Computed values

* ZrVO3 in R3c, rhombohedral: r2SCAN+U shear elastic modulus 70 GPa, Young's modulus 185 GPa